crystal  space group  functional  result
Ba3ZnMn2O6  C2  hybrid DFT (HSE06)  computed band gap 2.8 eV
TiP  P63/mmc  DFT (PBEsol)  logarithmic mean energy of the phonons that couple 28.9 meV; product of λ and the phonons' mean square energy 187 meV²; thermodynamic critical field at 0 K 0 mT